Computed values

compound  space group  method  result
KNa2NpO4  Fmmm  r²SCAN+U  unit cell volume (64 atoms) 915.2 Å³
RbMn2ScTe4  Fmm2  r²SCAN+rVV10  unit cell volume (Z = 4) 1438 Å³; volume per atom 44.95 Å³
C5H9I4Hg2NO2  P1  rVV10  unit cell volume 775.1 Å³; number of formula units Z 2
Ba5CaSr2Ta4O18  P-6  MACE-MPA-0 (machine-learned potential)  unit cell volume 504.6 Å³; number of formula units Z 1
blue gold (AuIn2)  -  SCAN+rVV10  unit cell volume 268.9 Å³; number of atoms in the cell 12; volume per atom 22.41 Å³
HfSeTe  P3m1  DFT-LDA  unit cell volume 228.9 Å³; number of atoms in the cell 9; volume per atom 25.44 Å³
LiMnNb2O6  R3  r2SCAN meta-GGA  unit cell volume (hexagonal axes) 333.3 Å³; number of atoms in the cell 30
Pt7Si  Fm-3m  DFT (PBEsol)  unit cell volume 473.5 Å³; number of formula units Z 4
Ta7Fe6  R-3m  EAM (force field)  unit cell volume (hexagonal axes, 39 atoms) 563.5 Å³; volume per atom 14.45 Å³
NaBrF2  I-42d  r2SCAN meta-GGA  unit cell volume 533.8 Å³; number of formula units Z 8
ZrHf3O8  Pmmm  PET-OMat-S+D3(BJ) (machine-learned potential)  unit cell volume 151.5 Å³; number of formula units Z 1; volume per atom 12.62 Å³
Mg2TaN3  Cmce  PET-OMat-S (machine-learned potential)  unit cell volume (48 atoms) 626.9 Å³; volume per atom 13.06 Å³
ordered Ba0.5Ca0.5HfO3  Amm2  vdW-DF-cx  unit cell volume (20 atoms) 281.8 Å³
ordered W0.5Mo0.5S2  P-6m2  HSE06+D3  unit cell volume (6 atoms) 109.5 Å³
CsSnGaF6  P1  DFT (PBEsol)  unit cell volume 164.9 Å³; number of atoms in the cell 9
ordered IrGe0.4Si0.6  P4/mmm  SevenNet-0 (machine-learned potential)  unit cell volume 146.9 Å³; number of atoms in the cell 10
Hf2InN  P63/mmc  MS1  unit cell volume (Z = 2) 132.1 Å³
Fe5Nb2O12  R3  r²SCAN+rVV10  unit cell volume (hexagonal axes, 57 atoms) 622.4 Å³; volume per atom 10.92 Å³
YRh2Ga2  Fmmm  PET-MAD-S 1.6 (machine-learned potential)  unit cell volume 351.0 Å³; number of formula units Z 4
RbNaS  P4/nmm  r²SCAN+rVV10  unit cell volume 163.3 Å³; number of atoms in the cell 6
LaAuSi  I41md  SevenNet-0 (machine-learned potential)  unit cell volume 282.1 Å³; number of atoms in the cell 12
Cs3Bi  Fm-3m  LAK  unit cell volume 860.4 Å³; number of formula units Z 4; volume per atom 53.77 Å³
Ba2NiCu3Si2  P3m1  r2SCAN meta-GGA  unit cell volume (Z = 1) 166.6 Å³; volume per atom 20.83 Å³
Ta6W5Cr  Immm  r2SCAN meta-GGA  unit cell volume (Z = 2) 399.4 Å³